According to r2SCAN+rVV10 shifted to the HSE06 gap, Pu₂NpRb₂S₆ [C2/m] has a refractive index in the long-wavelength limit of 2.30, an ion-clamped dielectric constant of 5.29, an index of refraction n for 589 nm light of 2.93, a birefringence Δn at long wavelengths of 0.440, a birefringence value (Δn) at λ = 589 nm of 1.205 and a direct absorption onset at α = 1 μm⁻¹ of 1.96 eV. According to r2SCAN+rVV10 shifted to the HSE06 gap, NpNa₂Se₃ [C2/m] has a refractive index in the long-wavelength limit of 2.37, an ion-clamped dielectric constant of 5.60, an index of refraction n for 589 nm light of 2.59, a birefringence Δn at long wavelengths of 0.160, a birefringence value (Δn) at λ = 589 nm of 0.269 and a direct absorption onset at α = 1 μm⁻¹ of 2.38 eV.